crystal & symmetry & case & theory & remark & result \\
\hline
BiAsTe3 & C2/m & - & HSE06+D3(BJ) & - & computed band gap 0.23 eV \\
Ba$_{2}$IrPdN & P4/mmm, no. 123 & - & r2SCAN+rVV10 & - & bulk modulus 74 GPa \\
In$_{2}$BiO$_{2}$ & Fmmm, no. 69 & - & SevenNet-0 (machine-learned potential) & - & volume 19.2 Å³ per atom \\
triclinic RbLi₄NbO₅ & P1̄, #2 & - & r2SCAN shifted to the HSE06 gap & - & onset of direct absorption at 1 per μm 5.64 eV; computed onset above band gap 0.07 eV; onset of direct absorption at 10 per μm 5.94 eV; direct absorption at 589 nm 0.00 per μm; efficiency of an ideal solar cell 0.5 μm thick by direct absorption 0.0 % \\
Zr$_{4}$Ir$_{3}$ & R$\bar{3}$m, no. 166 & - & r²SCAN & - & states at the Fermi level per eV per atom of its element (Zr 4d) 0.59; states at the Fermi level per eV per atom of its element (Ir 5d) 0.33 \\
O1-nickel dioxide & - & - & HSE06 & - & computed band gap 2.49 eV \\
MgSnF$_{4}$ & C2/c, no. 15 & - & r²SCAN & - & bulk over shear modulus 2.46; longitudinal sound speed 5.08 km/s; transverse sound speed 2.61 km/s; mean sound speed 2.92 km/s; Debye temperature 362 K; minimum lattice thermal conductivity 0.99 W/(m K) \\
KPuSnF6 & P3 & 119Sn Mössbauer spectrum & r²SCAN & - & isomer shift against CaSnO3 or SnO2 (Sn) 4.15 mm/s; quadrupole splitting (Sn) 0.66 mm/s; field gradient Vzz (Sn) -7.91 ×10²¹ V/m²; field gradient's asymmetry (Sn) 0.00 \\
LaPt$_{4}$CuGa$_{2}$ & C2/m, no. 12 & +1.5% (001) biaxial strain & PBEsol & doubtful: it relaxed to a cell whose proportions differ from the given one's by over 8% & volume 17.3 Å³ per atom \\
Zr$_{3}$Ga$_{3}$Al & C2/m, no. 12 & - & r²SCAN & - & mean interband ε2 from 800 to 2500 nm 33 \\
ScMg$_{2}$Zn$_{9}$ & R$\bar{3}$m, no. 166 & - & r²SCAN & - & permittivity at 633 nm (ε1) -1.1; permittivity at 633 nm (ε2) 35 \\
PbRhH$_{2}$F$_{8}$ & C2/m, no. 12 & - & r2SCAN+rVV10 & - & mean Bader charge (Pb) 1.67 e; mean Bader charge (Rh) 2.01 e; mean Bader charge (H) 0.75 e; mean Bader charge (F) -0.65 e \\
SrRhSi3 & I4mm & - & r²SCAN & - & colour CIELAB (L*) 78; colour CIELAB (a*) 7; colour CIELAB (b*) 9; colour CIELAB (C*) 12 \\
LiAgSO$_{4}$ & I$\bar{4}$, no. 82 & - & r2SCAN+D3(BJ) & - & mean electron mass 0.62 electron masses \\
C$_{14}$H$_{10}$Cl$_{2}$O$_{2}$ & P$\bar{1}$, no. 2 & - & r2SCAN+rVV10 shifted to the HSE06 gap & - & onset of direct absorption at 1 per μm 4.51 eV; computed onset above band gap 0.02 eV; onset of direct absorption at 10 per μm 4.75 eV; direct absorption at 589 nm 0.00 per μm; efficiency of an ideal solar cell 0.5 μm thick by direct absorption 0.0 % \\
KCd$_{2}$Zn$_{2}$As$_{3}$ & R$\bar{3}$m, no. 166 & P incorporated on the As sublattice (4-fold site), 1 of 12 replaced & MS-B86bl & - & computed gap between filled and empty levels 0.036 eV \\
Pm-3n V3Si(100) on Fm-3m TiN(100) & - & - & r2SCAN+rVV10 & - & work of separation 2.63 J/m²; shortest distance across 1.91 Å; contact potential 0.896 eV \\
BaAgAuTe$_{2}$ & Cmme, no. 67 & - & r2SCAN+rVV10 & - & energy above hull 93 meV/atom; cohesive energy 3.66 eV/atom; density 7.79 g/cm³; formation energy with spin-orbit coupling -0.799 eV/atom \\
Cs3Bi(PO4)2 & P-3m1 & - & r²SCAN & - & volume 18.4 Å³ per atom \\
VCo$_{2}$B$_{4}$ & Immm, no. 71 & - & r²SCAN & - & resistivity times mean free path along worst axis 18.3 ×10⁻¹⁶ Ω m² \\
Rb$_{3}$TiF$_{7}$ & P4/mbm, no. 127 & p-type conduction & r2SCAN with spin–orbit coupling & The holes are so heavy that they may hop rather than move in bands, which the calculation assumes & Seebeck coefficient at 600 K (doping 1e+18 per cm³) 858 μV/K; Seebeck coefficient at 600 K (doping 1e+19 per cm³) 660 μV/K; Seebeck coefficient at 600 K (doping 1e+20 per cm³) 461 μV/K; Seebeck coefficient at 600 K (doping 1e+21 per cm³) 261 μV/K \\
C$_{8}$H$_{8}$N$_{4}$O$_{2}$ & P$\bar{1}$, no. 2 & - & r2SCAN+rVV10 shifted to the HSE06 gap & - & refractive index at long wavelengths 1.84; electronic permittivity 3.40; refractive index at 589 nm 1.91; birefringence at long wavelengths 0.571; birefringence at 589 nm 0.675; Abbe number 16 \\
V$_{3}$B$_{4}$ & Immm, no. 71 & - & r²SCAN & - & bulk modulus 292 GPa \\
ZnBe4Se5 & P21 & (100) surface & r2SCAN+rVV10 & - & surface energy 0.69 J/m² \\
In$_{4}$Sn$_{5}$ & I4/mmm, no. 139 & Ga incorporated on the Sn sublattice (next to 8 In and 4 Sn), 1 of 15 replaced & vdW-DF-cx & doubtful & density of states within about 0.4 eV of the Fermi level 0.449 states/eV per atom \\
nickel pyrophosphate & C2/c, no. 15 & - & HSE06 & - & bulk modulus in HSE06 97 GPa; shear modulus in HSE06 55 GPa; Young's modulus in HSE06 140 GPa \\
Zr$_{3}$CoNiAuAl$_{3}$ & P$\bar{6}$, no. 174 & - & r²SCAN & - & states at Fermi level with spin-orbit coupling 0.33 per eV per atom \\
CaZrMn$_{4}$Si$_{4}$ & P4/mmm, no. 123 & - & r²SCAN & - & plasma frequency 2.86 eV; rms Fermi velocity 3.68 ×10⁵ m/s; resistivity times mean free path 22.8 ×10⁻¹⁶ Ω m²; lowest plasma frequency 2.78 eV; highest plasma frequency 3.01 eV; resistivity times mean free path along best axis 22.7 ×10⁻¹⁶ Ω m² \\
LaAc$_{2}$NpO$_{8}$ & P2/m, no. 10 & - & r2SCAN shifted to the HSE06 gap & - & refractive index at long wavelengths 2.29; electronic permittivity 5.24; refractive index at 589 nm 2.48; birefringence at long wavelengths 0.155; birefringence at 589 nm 0.149; onset of direct absorption at 1 per μm 2.44 eV \\
Lu$_{6}$UO$_{12}$ & R$\bar{3}$, no. 148 & 300 K & r²SCAN & - & frequency below which heat is carried (50%) 43 cm-1; frequency below which heat is carried (90%) 128 cm-1 \\
cubic La$_{2}$Hf$_{2}$O$_{7}$(110)/rhombohedral Sb$_{2}$Te$_{2}$Se(0001) interface & - & - & r2SCAN+rVV10 with HSE06 band edges & - & valence offset (film less substrate) -1.75 eV; conduction offset (film less substrate) 3.94 eV \\
KHTeO$_{3}$ & P$\bar{1}$, no. 2 & - & MACE-MPA-0 (machine-learned potential) & - & shear modulus (Hill average) 7.36 GPa; Young's modulus (Hill average) 17.90 GPa; Poisson's ratio (Hill average) 0.217; longitudinal speed of sound in a polycrystal 2.493 km/s; transverse speed of sound in a polycrystal 1.499 km/s; elastic Debye temperature 187.5 K \\